Computed values

- monoclinic Np2PaNa2Se6 in C2/m: r2SCAN+rVV10 absolute value of the spin moment μ_S at the Pa site (SOC included) 0.87 μB, absolute value of the spin moment μ_S at the Np site (SOC included) 3.56 μB
- monoclinic AmBaF5 in C2/c: r2SCAN meta-GGA absolute value of the spin moment μ_S at the Am site (SOC included) 5.29 μB
- K2FePu3O12 in C2/m: r2SCAN+U absolute value of the spin moment μ_S at the Fe site (SOC included) 3.91 μB, net μ_spin (SOC) 9.81 μB per formula unit
- rhombohedral SnU3Rb2S8 in R3m: r2SCAN+rVV10 absolute value of the spin moment μ_S at the U site (SOC included) 1.76 μB, net μ_spin (SOC) 5.66 μB per formula unit